* K4PdSe4 (potassium palladium selenide) [#40]: r2SCAN+rVV10 cell volume (Z = 4) 1218 Å³
* Ba2CuAl7 intermetallic [#115]: PBEsol cell volume 222.4 Å³, number of formula units Z 1, volume per atom 22.24 Å³
* Pb2IrBr8 [P-1]: r2SCAN+rVV10 cell volume (Z = 1) 356.5 Å³
* FeNb2O7 [P-1]: r2SCAN+U+rVV10 cell volume 926.4 Å³, number of atoms in the cell 80
* C12H4F4Br2O2 [#2]: r2SCAN+D3(BJ) cell volume 308.3 Å³, number of atoms in the cell 24
* GeScInTe4 [#160]: rev-vdW-DF2 cell volume (hexagonal axes, 21 atoms) 623.4 Å³, volume per atom 29.68 Å³
* MnInF3 (manganese indium fluoride) [#221]: r2SCAN+U cell volume 76.20 Å³, number of atoms in the cell 5
* Pd8InGa2 intermetallic [#71]: PBEsol cell volume 334.9 Å³, number of formula units Z 2